Calculated properties

formula; space group; theory; remark; result
Y3Rh2Si3; Cmcm, orthorhombic; r²SCAN; -; cell volume V (32 atoms) 611.8 Å³
Nb8Sn3AuC4; Imm2, orthorhombic; PET-OMat-S (machine-learned potential); -; unit cell volume (32 atoms) 508.6 Å³
Ta3W5; Im-3m, cubic; PET-OMat-S (machine-learned potential); -; conventional cell volume (Z = 2) 269.3 Å³
MgHg4S4Se; R3m, rhombohedral; PET-OMAD-S (machine-learned potential); -; "cell volume V (hexagonal axes) 762.9 Å³; number of formula units Z 3; volume per atom 25.43 Å³"
Ba2CuN2; I4/mmm, tetragonal; PET-MAD-S 1.6 (machine-learned potential); -; "volume of the unit cell 214.8 Å³; number of formula units Z 2"
ZnCd2S2Te; Cm, monoclinic; r²SCAN; -; "volume of the unit cell (12 atoms) 313.4 Å³; volume per atom 26.12 Å³"
FeCoMn4; P21/m, monoclinic; PET-OMat-S (machine-learned potential); doubtful: it relaxed to a cell whose proportions differ from the given one's by over 8%; "unit cell volume (12 atoms) 132.7 Å³; volume per atom 11.06 Å³"
Rh2IrO6; P42/mnm, tetragonal; r²SCAN; -; "unit cell volume 188.1 Å³; number of formula units Z 2"
rhenium ditelluride (ReTe2); P63/mmc, hexagonal; r2SCAN+rVV10; -; "volume of the unit cell 157.9 Å³; number of atoms in the cell 6"
IrCo4Ni2; R3m, rhombohedral; MACE-MPA-0 (machine-learned potential); -; "unit-cell volume (hexagonal axes) 246.7 Å³; number of atoms in the cell 21"
NbIr; P4/mmm, tetragonal; BEEF-vdW; -; "unit cell volume 32.32 Å³; number of atoms in the cell 2; volume per atom 16.16 Å³"
Ta2NbMo8; C2/m, monoclinic; GGA-PBEsol; -; cell volume (Z = 2) 349.1 Å³
WMoO6; P21; GGA-PBEsol; -; "conventional cell volume 218.8 Å³; number of formula units Z 2; volume per atom 13.68 Å³"
yttrium zirconate (Y2Zr2O7); C2/m, monoclinic; HSE06; -; "unit cell volume 358.4 Å³; number of formula units Z 2"
magnesium thiocyanate (Mg(SCN)2); C2/c, monoclinic; HSE06; -; "unit cell volume 520.2 Å³; number of atoms in the cell 28"
Bi2Sb2STe3Se2; Pm, monoclinic; PBE+D3(BJ); -; "unit-cell volume 297.3 Å³; number of formula units Z 1"
yttrium monophosphide (YP); Fm-3m, cubic; LDA; -; "conventional cell volume 171.8 Å³; number of atoms in the cell 8"
PZT 50/50 (Pb2ZrTiO6); P4mm, tetragonal; BLYP; doubtful: it relaxed to a cell whose proportions differ from the given one's by over 8%; "unit cell volume 155.6 Å³; number of atoms in the cell 10"
Ni2Ga3; P-3m1, trigonal; PET-OMAD-S (machine-learned potential); -; "unit cell volume (Z = 1) 67.63 Å³; volume per atom 13.53 Å³"
CsSeO4; P-1, triclinic; r²SCAN; -; "cell volume V 237.1 Å³; number of formula units Z 2"
Pd2SbI2; R3m, rhombohedral; GGA-PBE; -; "unit cell volume (hexagonal axes) 427.7 Å³; number of atoms in the cell 15"
Cs5AgO2Te; P4/mmm, tetragonal; MACE-MPA-0 (machine-learned potential); -; cell volume V (Z = 1) 361.5 Å³
GeH2Br2; P-1; r2SCAN+D4; -; "volume of the conventional unit cell (20 atoms) 470.4 Å³; volume per atom 23.52 Å³"
VPtSe4; C2/m, monoclinic; PBE+D3(BJ); -; "conventional cell volume (Z = 2) 239.5 Å³; volume per atom 19.96 Å³"
Ti2NbIn; Fm-3m, cubic; r²SCAN; -; "cell volume V (16 atoms) 286.8 Å³; volume per atom 17.92 Å³"
Ca2ZrPbO6; P21/c; r²SCAN; -; "cell volume V 266.5 Å³; number of atoms in the cell 20"
AgH4WNS4; I-4; rev-vdW-DF2; -; unit cell volume (Z = 2) 363.2 Å³
YAsTe; P4/nmm, tetragonal; r²SCAN; -; "cell volume V 151.6 Å³; number of atoms in the cell 6; volume per atom 25.27 Å³"
MoAlSb; I4mm, tetragonal; SevenNet-0 (machine-learned potential); -; "cell volume 105.1 Å³; number of atoms in the cell 6"
HgGa2Se2; R-3m; optB86b-vdW; -; "unit-cell volume (hexagonal axes, 15 atoms) 407.2 Å³; volume per atom 27.15 Å³"
Mg2PbHgTe4; P3m1, trigonal; HSE06; -; "volume of the conventional unit cell 298.1 Å³; number of formula units Z 1"
magnesia (MgO); -; GGA-PBEsol; -; "unit cell volume (Z = 4) 74.86 Å³; volume per atom 9.358 Å³"